{"formula": "Cs2 I6 Na1 Rh1", "sg": "Fm-3m", "xc": "r2SCAN + spin-orbit coupling", "SOC-corrected r2SCAN band gap [eV]": 0.70}
{"formula": "K3AuI2", "sg": "Immm", "xc": "r2SCAN + spin-orbit coupling", "SOC-corrected r2SCAN band gap [eV]": 3.69}